Simulation summary

formula & space group & system & method & remark & result \\
\hline
Mg$_{2}$ZnS$_{3}$ & Cc & S vacancy (V$_\text{S}$), site 4a at 0.38 0.08 0.13 & r2SCAN with HSE06 band edges & - & ZPL for capture of a valence-band hole (initial charge state 0) 2.09 eV; E$_{rel}$ (h⁺ capture at q = 0) 1.42 eV; mean phonon energy ħω for hole capture at q = 0 20 meV; lower-bound estimate of the Huang–Rhys parameter S for hole trapping in charge state 0 72.4; classical hole capture barrier (q = 0) 0.08 eV; E$_{em}$ (radiative h⁺ capture, initial charge 0) 0.67 eV \\
YIn$_{4}$ & Imma & - & DFT-r2SCAN & - & Im ε$_{inter}$ at ħω = 3 eV 12; Im ε$_{inter}$ at ħω = 5 eV 4.5 \\
NdNi2Si2 & No. 139 & - & DFT-r2SCAN & - & unscreened intraband plasma energy 4.95 eV; minimum unscreened plasma energy over polarizations 4.53 eV; lowest plasmon frequency 16.28 eV; quasi-static Q$_{LSPR}$ (−ε$_{1}$/ε$_{2}$) at 633 nm 0.05; solar-weighted absorptance of an optically thick sample 45 %; visible light transmission (VLT) through a 10 nm film 45 % \\
Cs$_{2}$Te$_{3}$ & Cmc2$_{1}$ & - & DFT-HSE06 & - & calculated minimum direct band gap 1.27 eV; calculated band-gap energy (incl. SOC) 1.10 eV; calculated direct gap E$_{g}$,dir with spin-orbit coupling included 1.10 eV \\
Rb2SiAs2 & Ibam & - & r2SCAN+rVV10 & - & ΔE$_{hull}$ 0.0 meV atom⁻¹; cohesive energy (E$_{coh}$) 3.10 eV atom⁻¹; density 3.66 g/cm3 \\
Sr$_{2}$H$_{3}$F & Pmc2$_{1}$ & - & r2SCAN + spin-orbit coupling & - & r2SCAN+SOC band gap 4.55 eV \\
AgGe$_{2}$As$_{3}$ & Cc & - & DFT-r2SCAN & - & shear modulus 28.8 GPa; E-modulus 75.0 GPa; ν 0.30; density 5.53 g/cm3; bulk modulus (K) 63.9 GPa; elastic anisotropy index Aᵁ 0.61 \\
Hf$_{4}$AuAlC$_{2}$ & P$\bar{6}$m2 & - & DFT-r2SCAN & - & total DOS at the Fermi energy calculated with SOC 0.57 per eV per atom \\
TiMo$_{5}$Ga$_{2}$ & P$\bar{4}$m2 & - & DFT-r2SCAN & - & average partial charge on titanium by Bader partitioning 1.22 e; average partial charge on molybdenum by Bader partitioning -0.06 e; average partial charge on gallium by Bader partitioning -0.46 e \\
V$_{2}$OF$_{4}$ & C2/c & - & r2SCAN+U & - & phonon contribution to the Helmholtz free energy (T = 50 K) 59 meV atom⁻¹; phonon contribution to the Helmholtz free energy (T = 100 K) 58 meV atom⁻¹; phonon contribution to the Helmholtz free energy (T = 200 K) 49 meV atom⁻¹; phonon contribution to the Helmholtz free energy (T = 298 K) 32 meV atom⁻¹; phonon contribution to the Helmholtz free energy (T = 600 K) -56 meV atom⁻¹; phonon contribution to the Helmholtz free energy (T = 1000 K) -231 meV atom⁻¹ \\
Ca$_{2}$Ir$_{3}$Si & R$\bar{3}$m & neutral Ca vacancy (V$_\text{Ca}$), 24-atom cell, from the pure elements & DFT-PBEsol & - & E$_{form}$ 3.2 eV \\
Sc$_{3}$PdAl$_{12}$ & P4/mmm & - & DFT-r2SCAN & - & electric field gradient V$_{zz}$ at Pd 2.37 ×10²¹ V/m²; η$_{Q}$(Pd) 0.00; magnitude of the Pd quadrupole coupling constant 37.9 MHz; maximum palladium nuclear quadrupole resonance (NQR) frequency 11.4 MHz \\
K$_{3}$NdSm$_{2}$S$_{6}$ & C2/m & - & r2SCAN+rVV10 & 4f levels left out & ΔE$_{hull}$ 1 meV atom⁻¹; density 3.88 g/cm3 \\
tetragonal zircon BiVO$_{4}$ & - & - & DFT-r2SCAN & - & G$_{H}$ 37.65 GPa; E$_{Hill}$ 102.7 GPa; elastic stiffness c11 208.8 GPa; elastic stiffness c12 46.93 GPa; elastic stiffness c13 90.74 GPa \\
Hf$_{5}$Te$_{4}$ (110)/SiO$_{2}$ (100) [I$\bar{4}$2d] interface & - & - & r2SCAN+rVV10 with HSE06 band edges & this method failed a lab check: a barrier's change between two metals on one substrate & Φ$_{Bn}$ 3.12 eV; Φ$_{Bp}$ 4.70 eV \\
Na$_{5}$Pr$_{4}$Ge$_{4}$O$_{16}$F & I$\bar{4}$ & - & DFT-r2SCAN & - & ordinary refractive index 1.777; refractive index for polarisation parallel to the c-axis 1.803 \\
weberite (Na$_{2}$MgAlF$_{7}$) & - & - & DFT-r2SCAN & - & ΔH$_{f}$ -3.6 eV atom⁻¹ \\
Na$_{2}$AsS$_{3}$ & C2/m & - & DFT-r2SCAN & - & average partial charge on sodium by Bader partitioning 0.87 e; average partial charge on arsenic by Bader partitioning 0.97 e; average partial charge on sulfur by Bader partitioning -0.90 e \\
La2Ir3AgGa4 & P-4m2 & - & DFT-r2SCAN & - & Fermi-level DOS projected onto La 5d orbitals (per eV per La atom) 1.00; Fermi-level DOS projected onto La 4f orbitals (per eV per La atom) 0.13; Fermi-level DOS projected onto Ir 5d orbitals (per eV per Ir atom) 0.72; Fermi-level DOS projected onto Ag 4d orbitals (per eV per Ag atom) 0.14; Fermi-level DOS projected onto Ga 4s orbitals (per eV per Ga atom) 0.065; Fermi-level DOS projected onto Ga 4p orbitals (per eV per Ga atom) 0.64 \\
YCu$_{2}$/Si (110) interface & - & - & r2SCAN with HSE06 band edges & this method failed its lab check & Φ$_{Bn}$ 0.31 eV; Φ$_{Bp}$ 0.81 eV \\
LaBiS$_{3}$ & P2$_{1}$/m & - & HSE06 + spin-orbit coupling & - & intrinsic carrier conc. (T = 900 K) 3.3e+16 cm^-3 \\
Sc$_{4}$PdPt$_{2}$Ag & R$\bar{3}$m & - & DFT-r2SCAN & - & free-carrier plasma frequency 4.98 eV; root mean square (RMS) electron velocity on the Fermi surface 5.47 ×10⁵ m/s; product of electrical resistivity ρ and carrier mean free path λ 11.5 ×10⁻¹⁶ Ω m²; lowest Drude plasma frequency 4.80 eV; ω$_{p}$,max 5.07 eV; figure of merit ρλ along the optimal transport axis 11.1 ×10⁻¹⁶ Ω m² \\
Ba$_{6}$Sr$_{2}$RhPt & Fm$\bar{3}$m & - & DFT-r2SCAN & - & electric field gradient V$_{zz}$ at Ba -8.63 ×10²¹ V/m²; η$_{Q}$(Ba) 0.00; magnitude of the Ba quadrupole coupling constant 49.2 MHz; maximum barium nuclear quadrupole resonance (NQR) frequency 24.6 MHz; electric field gradient V$_{zz}$ at Sr 0.00 ×10²¹ V/m²; electric field gradient V$_{zz}$ at Rh 0.00 ×10²¹ V/m² \\
In$_{3}$GaPSb$_{3}$ & R3m & - & DFT-PBEsol & - & DOS within ~0.2 eV of E$_{F}$ 0.046 states/eV per atom; G$_{H}$ 23.82 GPa; E$_{Hill}$ 61.45 GPa; elastic stiffness c11 83.41 GPa; elastic stiffness c12 32.80 GPa; elastic stiffness c13 28.28 GPa \\